Simulation summary

Zr6Si2P [P-62m] / PBEsol / conventional cell volume 169.6 Å³ / number of atoms in the cell 9
copper chloride CuCl2 [Pnnm] / r2SCAN+rVV10 / unit cell volume (6 atoms) 126.1 Å³
BaSrPrNbO6 [P21] / r2SCAN+rVV10 / unit cell volume 307.2 Å³ / number of atoms in the cell 20
Dy3WO6(BO3) [P63] / r2SCAN / unit cell volume (28 atoms) 329.3 Å³
Ir2Mo3O12 [R-3c] / HSE06 / unit cell volume (hexagonal axes) 1770 Å³ / number of formula units Z 6
Ti-Co-Ni-Al compound Ti2Co3Ni2Al3 [P4mm] / r2SCAN / unit cell volume 123.4 Å³ / number of atoms in the cell 10
indium gallium arsenide InGa3As4 [P-43m] / r2SCAN / unit cell volume 193.0 Å³ / number of atoms in the cell 8
Ba-In-Bi compound Ba2In2Bi3 [Cmcm] / r2SCAN / volume of the unit cell 1031 Å³ / number of atoms in the cell 28
Fe-Co-Ga compound FeCo6Ga3 [R3m] / r2SCAN / cell volume V (hexagonal axes, Z = 3) 345.6 Å³ / volume per atom 11.52 Å³
Sc-Zn-Ga compound Sc3Zn9Ga2 [Immm] / r2SCAN / volume of the unit cell (Z = 2) 453.6 Å³
La-Cu-Al-Ga compound La2Cu2AlGa5 [Amm2] / MACE-MPA-0 (machine-learned potential) / volume of the unit cell 393.1 Å³ / number of formula units Z 2 / volume per atom 19.65 Å³
As8O11 [P1] / r2SCAN / unit cell volume (Z = 1) 318.1 Å³
Sc5Si2Bi2 [Cmce] / r2SCAN+rVV10 / unit cell volume (Z = 4) 793.8 Å³
Hf2ZrS3Se3 [Cm] / PBE+D3(BJ) / unit cell volume 414.5 Å³ / number of formula units Z 2
EuGaTeO6 [P312] / r2SCAN / unit cell volume 114.0 Å³ / number of atoms in the cell 9 / volume per atom 12.67 Å³
SiC [P63/mmc] / PBEsol / unit cell volume (Z = 2) 33.39 Å³